Calculated properties

Compound, Symmetry, Method, Remark, Net moment per formula unit [μB]
YAuO2, R-3m, r²SCAN, -, 0.00
Al2Sr3O6, #155, r2SCAN0, -, 0.00
rock-salt HfC, #225, r²SCAN, -, 0.00
NiMnSTe, #160, TASK, doubtful; other calculations of this phase find no net moment, 3.65
IrAgCo4, #123, mBEEF, another spin order may be lower, 8.00
Ni8Nb, #139, BEEF-vdW, -, 0.87
Zr3Te, I-4, r²SCAN, -, 0.00
VTe2, #164, LDA, other calculations of this phase find no net moment, 0.92
Au2Hf, #139, PBE0, -, 0.00
SO3, #14, r2SCAN+rVV10, -, 0.00
Hg3MgS4, #215, r2SCAN+rVV10, -, 0.00
Mg2Si, Pnma, LAK, -, 0.00
RhCaSi2P, #107, r²SCAN, -, 0.00
Ir4FeSi2, #166, TPSS, another spin order may be lower, 3.99
CoIrSrAs2, #154, GGA-PBE, -, 0.00
PaFeO4, #141, r2SCAN+U, -, 0.00
AuCsCl2, #194, HSEsol, -, 0.00
SnInAu2Li4, #115, r²SCAN, -, 0.00
YBi, P63/mmc, r²SCAN, -, 0.00
Th2CN, #141, r²SCAN, -, 0.00
PaLi2Br6, #162, r2SCAN+rVV10, -, 1.00
RhFeZr4, #97, r²SCAN, -, 2.22
Al11Ti5, #99, r²SCAN, -, 0.00
Bi3Ni, #62, r2SCAN+rVV10, -, 0.00